Formula  Space group  Theory  Result
Rb3AmV2O8  P-3m1  DFT (r2SCAN)  ab-plane effective electron mass 16 mₑ
tetragonal Sr2IrPd3Ga4  P-4m2  DFT (r2SCAN)  450 nm reflectance 56 %; 550 nm reflectance 67 %; 633 nm reflectance 68 %; 650 nm reflectance 69 %